Computed values

crystal, space group, case, theory, result
PtPdLa2, Amm2, -, r2SCAN, formation energy per atom -1.07 eV per atom
Bi3PrSe6(10-1) slab, P2_1/m, -, r2SCAN+rVV10, surface energy per unit area 0.38 J/m2
Ca5Si2N6, C2/m, -, r2SCAN, heat capacity per unit mass at constant volume and 298 K 0.700 kJ/(kg K)
Al4C2SeS, I-4, -, r2SCAN's bands fitted to HSE06's (with spin-orbit coupling), Eg used (HSE06+SOC) 2.24 eV
RbPdS2O8, P-1, -, r2SCAN, "n(O 2p) per atom summed over filled states 4.8; oxygen 2p band centre (filled states only, valence band top at zero) -3.24 eV"
ZrAu3Zn2, P-3m1, -, r2SCAN, "ε″ (interband, 0.5 eV) 107; ε″ (interband, 0.75 eV) 59; ε″ (interband, 1 eV) 49; ε″ (interband, 1.25 eV) 32; ε″ (interband, 1.5 eV) 26; ε″ (interband, 2 eV) 18"
TiSi5O12, C2, interstitial hydrogen atom (H_i), "derived from the study of a defect (r2SCAN, against HSE06's band edges), and from the study of self-trapping (r2SCAN, with the carrier's self-interaction removed)", ΔE for replacing h⁺ with H⁺ -1.74 eV
CaSr2Ba3Te6, C2/m, -, HSE06+SOC, "σ/τ (undoped, best-conducting axis, 900 K) 3.3e-05 ×10¹⁸ per Ω m s; σ2/τ (undoped, 900 K) 3.3e-05 ×10¹⁸ per Ω m s; σ/τ (no doping, third principal direction, T = 900 K) 3.3e-05 ×10¹⁸ per Ω m s"
RuMnCaAs2, I-4m2, -, r2SCAN+SOC, magnetocrystalline anisotropy K 0.24 MJ/m³; magneto-crystalline anisotropy energy E_MCA 0.14 meV per magnetic atom
Co10SnB3, Fm-3m, -, r2SCAN, net spin magnetisation including spin-orbit coupling 11.37 μB per formula unit
FeS6F2, P-1, alternating spin-up and spin-down (010) planes, r2SCAN+rVV10, max. atomic spin moment ms 3.622 Bohr magnetons; ΔE relative to the FM-initialized calculation 1.07 meV per Fe atom
ordered Hf0.5Ti0.5P, P-6m2, -, r2SCAN, unsigned quadrupole coupling constant (QCC) of Ti 11.9 MHz; max. NQR freq. (Ti) 2.56 MHz